Calculated properties

[r²SCAN] cubic TiRuRhAl (space group F4̄3m): unit-cell volume = 221.6 Å³, number of formula units Z = 4
[MACE-MPA-0+D3(BJ) (machine-learned potential)] tetragonal TiSi₂C₃ (space group I4̄m2): cell volume V = 133.6 Å³, number of atoms in the cell = 12, volume per atom = 11.13 Å³
[r²SCAN] rock-salt MgSe (space group Fm-3m): volume of the conventional unit cell = 163.1 Å³, number of formula units Z = 4
[r²SCAN] half-Heusler TiNiGe (space group F4̄3m): unit cell volume (Z = 4) = 178.3 Å³
[r²SCAN] MnNiV2O7 (space group C2) (remark: not the ground state): conventional cell volume (22 atoms) = 263.8 Å³
[r2SCAN+U] orthorhombic Fe₂ScOsO₈ (space group Cmmm): unit-cell volume = 263.0 Å³, number of atoms in the cell = 24
[r²SCAN] hexagonal U₂NiBe₃ (space group P6₃/mmc): volume of the unit cell (Z = 2) = 162.7 Å³
[GGA-PBE] cubic K₂CoTlH₆ (space group Fm3̄m): unit cell volume (40 atoms) = 541.6 Å³